At the r2SCAN+rVV10 level, monoclinic CH<sub>9</sub>Cl<sub>2</sub>N<sub>5</sub> in P2<sub>1</sub>/c shows an E_above_hull of 188 meV per atom, an E<sub>coh</sub> of 3.60 eV per atom and a mass per unit volume of 1.63 g/cm^3.

At the r2SCAN level, Pu(BF4)3 in P63/m shows an E_above_hull of 0.0 meV per atom, an E<sub>coh</sub> of 5.36 eV per atom, a mass per unit volume of 4.08 g/cm^3 and a formation energy E<sub>f</sub> calculated with spin–orbit coupling (SOC) of -3.330 eV per atom.

At the r2SCAN level, orthorhombic PuLa<sub>3</sub>O<sub>4</sub>Cl<sub>4</sub> in Pmm2 shows an E_above_hull of 4 meV per atom, an E<sub>coh</sub> of 6.04 eV per atom, a mass per unit volume of 6.20 g/cm^3 and a formation energy E<sub>f</sub> calculated with spin–orbit coupling (SOC) of -3.392 eV per atom.

At the r2SCAN level, monoclinic Mo<sub>4</sub>Y<sub>2</sub>O<sub>15</sub> in P2<sub>1</sub>/c shows an E_above_hull of 0.0 meV per atom, an E<sub>coh</sub> of 6.10 eV per atom and a mass per unit volume of 3.98 g/cm^3.

At the r2SCAN+rVV10 level, orthorhombic GaMn<sub>2</sub>NaSe<sub>4</sub> in Pmn2<sub>1</sub> shows an E_above_hull of 34 meV per atom, an E<sub>coh</sub> of 3.67 eV per atom and a mass per unit volume of 4.20 g/cm^3.

At the r2SCAN level, trigonal GaHgNaF<sub>6</sub> in P-31c shows an E_above_hull of 25 meV per atom, an E<sub>coh</sub> of 3.57 eV per atom, a mass per unit volume of 5.50 g/cm^3 and a formation energy E<sub>f</sub> calculated with spin–orbit coupling (SOC) of -2.492 eV per atom.

According to r2SCAN, hexagonal Ca<sub>3</sub>SbN in P6<sub>3</sub>/mmc has an E_above_hull of 70 meV per atom, an E<sub>coh</sub> of 3.95 eV per atom, a mass per unit volume of 3.53 g/cm^3 and a formation energy E<sub>f</sub> calculated with spin–orbit coupling (SOC) of -1.228 eV per atom.

According to r2SCAN, monoclinic Mg<sub>2</sub>Rb<sub>2</sub>O<sub>3</sub> in P2<sub>1</sub>/c has an E_above_hull of 66 meV per atom, an E<sub>coh</sub> of 4.01 eV per atom and a mass per unit volume of 3.95 g/cm^3.

At the r2SCAN+rVV10 level, monoclinic InHgTlCl<sub>4</sub> in C2/m shows an E_above_hull of 144 meV per atom, an E<sub>coh</sub> of 2.63 eV per atom, a mass per unit volume of 4.20 g/cm^3 and a formation energy E<sub>f</sub> calculated with spin–orbit coupling (SOC) of -1.021 eV per atom.

At the r2SCAN+rVV10 level, SnGeTe2 in R3m shows an E_above_hull of 63 meV per atom, an E<sub>coh</sub> of 3.25 eV per atom, a mass per unit volume of 5.94 g/cm^3 and a formation energy E<sub>f</sub> calculated with spin–orbit coupling (SOC) of -0.105 eV per atom.

According to r2SCAN+U, triclinic SrVP<sub>2</sub>O<sub>8</sub> in P-1 has an E_above_hull of 116 meV per atom and a mass per unit volume of 3.38 g/cm^3.

According to r2SCAN+rVV10, triclinic C<sub>20</sub>H<sub>20</sub>Br<sub>4</sub>O<sub>8</sub> in P-1 has an E_above_hull of 264 meV per atom, an E<sub>coh</sub> of 4.72 eV per atom and a mass per unit volume of 2.05 g/cm^3.

According to r2SCAN+rVV10, tetragonal CuCs<sub>2</sub>BrCl<sub>6</sub> in I4/mmm has an E_above_hull of 0.0 meV per atom, an E<sub>coh</sub> of 2.81 eV per atom and a mass per unit volume of 3.52 g/cm^3.

According to r2SCAN+U, orthorhombic NpCrMn<sub>2</sub>O<sub>8</sub> in Cmm2 has an E_above_hull of 40 meV per atom, a mass per unit volume of 6.65 g/cm^3 and a formation energy E<sub>f</sub> calculated with spin–orbit coupling (SOC) of -2.399 eV per atom.

At the r2SCAN+rVV10 level, monoclinic YTm<sub>2</sub>Cs<sub>3</sub>S<sub>6</sub> in C2/m (remark: 4f levels left out) shows an E_above_hull of 3 meV per atom and a mass per unit volume of 5.03 g/cm^3.

According to r2SCAN+U, K2TlUCl6 in C2/m has an E_above_hull of 63 meV per atom and a mass per unit volume of 3.49 g/cm^3.